| Crystal | Space group | Case | Functional | Remark | Transition level above valence band (+3/+2) [eV] | Transition level below conduction band (+3/+2) [eV] | Transition level above valence band (+2/+1) [eV] | Transition level below conduction band (+2/+1) [eV] | Transition level above valence band (+1/0) [eV] | Transition level below conduction band (+1/0) [eV] |
|---|---|---|---|---|---|---|---|---|---|---|
| Al3BC3 | P6_3cm | V_{B} defect, 4b position, fractional coordinates 1/3, 2/3, 0.26 | HSE | further charges may be stable | 0.48 | 2.09 | 0.70 | 1.88 | 0.97 | 1.61 |